Simulation summary

1. rhombohedral ScHfN2 (scandium hafnium nitride) in R-3m: anisotropic Eliashberg theory in PBEsol superconducting temperature by anisotropic Eliashberg theory 0.9 K